First-principles data

Q: What does Boltzmann equation in r²SCAN give for Cu2SiSe3 [Cc]?
A: The ratio of the best direction's lattice thermal conductivity to the worst's at 300 K by the Boltzmann equation in r2SCAN is 1.17, the lattice thermal conductivity in its worst direction at 300 K by the Boltzmann equation in r2SCAN is 3.32 W/(m K), the mean width of the phonons, as a share of their frequency, at 300 K by the Boltzmann equation in r2SCAN is 3.70 % and the mean lattice thermal conductivity at 300 K by the Boltzmann equation in r2SCAN is 3.60 W/(m K).

Q: What does Boltzmann equation in r²SCAN give for LuMoO4 [C2/c] (remark: without scattering by spins)?
A: The ratio of the best direction's lattice thermal conductivity to the worst's at 300 K by the Boltzmann equation in r2SCAN is 1.25, the lattice thermal conductivity in r2SCAN at 300 K in the worst direction is 4.84 W/(m K) and the mean lattice thermal conductivity at 300 K by the Boltzmann equation in r2SCAN is 5.51 W/(m K).

Q: What does Boltzmann equation in r²SCAN give for CaGd2Te4 [No. 10] (remark: without scattering by spins)?
A: The ratio of the best direction's lattice thermal conductivity to the worst's at 300 K by the Boltzmann equation in r2SCAN is 2.19, the lattice thermal conductivity in r2SCAN at 300 K in the worst direction is 1.60 W/(m K) and the mean lattice thermal conductivity at 300 K by the Boltzmann equation in r2SCAN is 2.64 W/(m K).